First-principles data

compound & symmetry & functional & volume of the unit cell (6 atoms) [Å³] \\
\hline
tetragonal Ca1 Sb1 Zr1 & P4/nmm, #129 & r²SCAN & 160.6 \\